Simulation summary

LAK run on tetragonal Cu2Ni2InSb (space group P-4m2), superlattice with 2/2 periodicity finished: D(E) averaged from about 0.4 eV below to about 0.4 eV above EF = 0.605 states/eV per atom
r2SCAN+SOC run on cubic WMn2Si (space group Fm-3m), W-site Ta, substituted fraction x = 1/8 finished: D(E) averaged from about 0.4 eV below to about 0.4 eV above EF = 0.521 states/eV per atom